Ti2CoRh (P4/mmm) / r2SCAN / bulk elastic modulus 184 GPa
TaCu (Pmmn, #59) / r2SCAN / plasma frequency 4.40 eV / r.m.s. Fermi speed 5.09 ×10⁵ m/s / λ × ρ_0 13.7 ×10⁻¹⁶ Ω m² / lowest plasma frequency ω_p 3.44 eV / ħω_p (max) 4.88 eV / ρλ product along the best axis 10.7 ×10⁻¹⁶ Ω m²
SrCuSb (P6₃/mmc, #194), Nd_{Sr}, in the growth limit that most favours this defect / r2SCAN+rVV10 with HSE06 band edges / energy of formation for net charge +1 with the electron chemical potential at the VBM 0.70 eV / energy of formation for net charge 0 with the electron chemical potential at the VBM 0.94 eV
Cu₂GaAlO₄ (P-3m1, #164), at 600 kelvin / r2SCAN / lattice thermal conductivity κ_L 16 W/m·K / κ_lat without phonon-isotope scattering 16 W/m·K / lattice thermal conductivity κ_L for 100 nm grains 9.9 W/m·K / lattice thermal diffusivity 4.4 mm²/s / isochoric volumetric heat capacity 3.66 MJ/(m³ K) / anharmonic phonon linewidth as a percentage of phonon frequency (weighted by heat capacity) 4.5
SrGeS₂ (Pm, #6), at 600 kelvin / r2SCAN / frequency at 50% cumulative lattice thermal conductivity for 100 nm grains 62 cm^-1 / frequency at 90% cumulative lattice thermal conductivity for 100 nm grains 154 cm^-1
TiMnSn (P63/mmc) / r2SCAN / magnitude of m_s(Ti) with SOC 1.29 Bohr magnetons / magnitude of m_s(Mn) with SOC 3.58 Bohr magnetons / total m_s (with SOC) 2.02 μB per formula unit
Ba2SnAl (R3m) / PBEsol / formation energy from the elements -0.4 eV per atom
DyOF (R-3m) / r2SCAN / bulk elastic modulus 154 GPa
Cr₄GeS₈ (F-43m, #216) / r2SCAN / net spin moment 0.0 Bohr magnetons per atom
Fm-3m VH2(111) on P63/mmc Al5C3N(0001) / r2SCAN+rVV10 / shortest distance across the interface 1.96 Å / interface dipole potential 1.07 eV
MnCo₂Zn (P4/mmm, #123) / r2SCAN / mean atoms-in-molecules (AIM) basin volume for Mn 10.4 Å³ / mean atoms-in-molecules (AIM) basin volume for Co 12.2 Å³ / mean atoms-in-molecules (AIM) basin volume for Zn 11.5 Å³
GaAl3P3N (Amm2) / PBEsol / min. optical phonon freq. at Γ (imag. as negative) 80.19 cm^-1